Calculated properties

Crystal & Symmetry & Case & Method & Remark & Result & measured \\
\hline
SrIn2As2 & P6_3/mmc & - & HSE06 hybrid DFT & - & calculated energy band gap 0.2 eV & - \\
Bi4As4O11S & P-1 & - & a fit to the RPA's screening (on r2SCAN's bands) & - & screening parameter 1.27 Å⁻¹ & - \\
Sc5O7 & C2/m & - & r2SCAN meta-GGA & - & bulk modulus B0 193 GPa & - \\
Ag2Ga2TeS3 & C2 & - & r2SCAN meta-GGA & - & average frequency weighted by the Ag partial VDOS 69 cm-1; average frequency weighted by the Ga partial VDOS 173 cm-1; average frequency weighted by the Te partial VDOS 117 cm-1; average frequency weighted by the S partial VDOS 254 cm-1 & - \\
Sr4Ta2O9 & P-3c1 & temperature: 300, mass of: Sr, mass: 40.1 & Boltzmann equation in r2SCAN, with Sr's mass set to 40.1 & - & share of κ_lat due to interband phonon tunnelling at room temperature (r2SCAN, Boltzmann equation, mass substitution on one element) 25.15 %; 4-phonon to total scattering rate ratio τ_4ph⁻¹/τ_tot⁻¹ for heat-carrying modes with one element's mass rescaled (phonon BTE, r2SCAN, 300 K) 7.3 %; mean free path above which phonons carry half of the heat at room temperature (Boltzmann transport equation, r²SCAN, altered mass for one element) 9.0 nm; r2SCAN phonon thermal conductivity in the a direction at room temperature from Boltzmann transport theory with one element's mass artificially altered 2.18 W/m-K; b-direction κph at room temperature from the Peierls–Boltzmann equation at the r²SCAN level, with one element assigned a different atomic mass 2.18 W/m-K; κL along c at room temperature (r2SCAN BTE, mass of one atomic species changed) 2.57 W/m-K & - \\
Sc3CuGe3 & C2/m & - & r2SCAN meta-GGA & - & number of 4p electrons per germanium atom in filled states 3.3; band center ε_4p − EF of occupied Ge states -3.20 eV & - \\
Ba2Eu2Sb2O & I4/mmm & - & r2SCAN+rVV10 & - & volume-normalised absorption cross-section of a small spherical particle in water over 400–700 nm 11 μm²/μm³; volume-normalised absorption cross-section of a small spherical particle in water over 700–1350 nm 4.4 μm²/μm³ & - \\
Pt2NiSi3 & R3m & - & PBEsol+DMFT & - & largest screened d-shell local moment in the paramagnetic phase 0.064 Bohr magnetons; largest instantaneous d-electron local moment 0.988 Bohr magnetons; quasiparticle mass renormalization 1.140 & - \\
CaMnIrSi2 & I-4m2 & - & r2SCAN meta-GGA & - & bare conduction-electron plasma energy Ep 3.69 eV; energy of the lowest plasmon mode 17.65 eV; total solar absorptance of an opaque surface 50 %; visible light transmittance of a 10 nm film 29 %; spectral width of the indefinite-permittivity range 0.00 eV; interband ε2 averaged over 800–2500 nm 24 & - \\
fcc Cu & - & - & AM05 & - & near-Fermi-level density of states (DOS, window half-width ≈ 0.4 eV) 0.302 states/eV per atom & - \\
Rb3CuSi4 & Pmmn & - & r2SCAN meta-GGA & - & average electron effective mass 0.54 m_e & - \\
Cu(VO)2(PO4)2 & P2_1/c & - & r2SCAN+U & - & hole mass along an axis tilted 18° from [10−1] 6.5 m_e; m*h,b 11 m_e & - \\
TiPtS2Se2 & P3m1 & -3% uniaxial strain along [1-100], other dimensions held & r2SCAN+D3(BJ) & - & softest optical mode frequency at q = 0 (negative if unstable) 31.55 cm-1 & - \\
Ba3Sb2 & I-42d & - & r2SCAN+rVV10 & - & ΔE_hull 0.0 meV atom⁻¹; cohesive energy of the solid 3.75 eV atom⁻¹; ρ_calc 5.01 g/cm^3; energy of formation including the spin-orbit interaction -1.300 eV atom⁻¹ & Ba3Sb2 (phase not stated): formation enthalpy = -733 kJ/mol \\
Mg3Rh3Ga & Cmmm & - & r2SCAN meta-GGA & - & average Bader volume per Mg atom 6.4 Å^3; average Bader volume per Rh atom 26.1 Å^3; average Bader volume per Ga atom 16.0 Å^3 & - \\
cubic YRh2(100) on a monoclinic Bi2Ti4O11(100) substrate & - & - & r2SCAN+rVV10 with HSE06 band edges & this method failed a lab check: a barrier's change between two metals on one substrate & electron Schottky barrier 0.39 eV; hole Schottky barrier 3.16 eV & - \\
InPSe3S & P1 & - & r2SCAN meta-GGA & - & hole Fröhlich coupling constant 1.2; electron Fröhlich coupling constant 1.4 & - \\
CoPt & C2/m & - & r2SCAN meta-GGA & - & Co–Co nearest-neighbor distance 2.55 angstrom; dNN(Co–Pt) 2.60 angstrom & - \\
Ti5VCo4 & P4/mmm & - & r2SCAN meta-GGA & - & Vzz at the V nucleus 3.30 ×10²¹ V/m²; V quadrupolar asymmetry parameter ηQ 0.00; size of the V NMR quadrupolar coupling CQ 4.15 MHz; highest zero-field quadrupole resonance frequency of the V nuclei 0.889 MHz & - \\
ordered Cd0.75Zn0.25Te & P-43m & - & r2SCAN meta-GGA & - & large-polaron binding energy for holes 15 meV; Fröhlich polaron binding energy Ep (electron) 6 meV & - \\
MgMo3N4(21-31) & P6_3mc & - & DFT (PBEsol) & - & surface energy 2.4 J m⁻² & - \\
CuF3 & Im-3 & - & r2SCAN meta-GGA & - & average frequency weighted by the Cu partial VDOS 286 cm-1; average frequency weighted by the F partial VDOS 313 cm-1 & - \\
La6Mg2ON & Fm-3m & - & r2SCAN+rVV10 & - & real part ε1 of the complex permittivity for 633 nm light -9.7; Im(ε) at 633 nm 19 & - \\
V3SiC & Pnma & - & r2SCAN meta-GGA & - & Vzz at the Si nucleus 2.06 ×10²¹ V/m²; Si quadrupolar asymmetry parameter ηQ 0.90; Vzz at the C nucleus -0.56 ×10²¹ V/m²; C quadrupolar asymmetry parameter ηQ 0.29 & - \\
SrSnO3/SrxCa1−xSnO3 (x = 0.5) heterostructure on a (001) PbSnO3 substrate & - & - & a dielectric-dependent hybrid + SOC & this method failed a lab check: barrier for electrons & conduction band offset (Sr0.5Ca0.5SnO3 relative to SrSnO3) 0.0855 eV & - \\
Cs3BAs2 & C2/c & holes & r2SCAN + SOC & - & S (900 K, doping 1e+18 cm⁻³) 792 μV K⁻¹; S (900 K, doping 1e+19 cm⁻³) 594 μV K⁻¹; S (900 K, doping 1e+20 cm⁻³) 396 μV K⁻¹; S (900 K, doping 1e+21 cm⁻³) 199 μV K⁻¹ & - \\
ordered CuGaTe0.5Se1.5(11-1) & C2 & CuGaTeSe termination above Cu, from the bulk band edges & r2SCAN meta-GGA & - & conduction band minimum below the vacuum level 4.3 eV & - \\
AlP & P42/mnm & -3% biaxial strain in the (100) plane & r2SCAN meta-GGA & - & static relative permittivity 9 & unstrained AlP (zincblende, F-43m): static permittivity = 9.8 (298 K) \\
Cd3AsBrCl2 & Pm & - & r2SCAN+rVV10 & - & volume per atom 30 Å³ per atom & - \\
FrK2Yb(PO4)2 & P-3m1 & - & r2SCAN meta-GGA & - & average electron effective mass 28.00 m_e & - \\
Y4PtTeSe2 & P2/m & - & r2SCAN+rVV10 & - & volume-normalised absorption cross-section of a small spherical particle in water over 400–700 nm 16 μm²/μm³; volume-normalised absorption cross-section of a small spherical particle in water over 700–1350 nm 15 μm²/μm³ & - \\
Ca3Rh2Zn3 & Cmcm & - & r2SCAN meta-GGA & - & calcium 3d density of states at the Fermi energy per eV per calcium atom 0.36; rhodium 4d density of states at the Fermi energy per eV per rhodium atom 0.43; zinc 3d density of states at the Fermi energy per eV per zinc atom 0.009 & - \\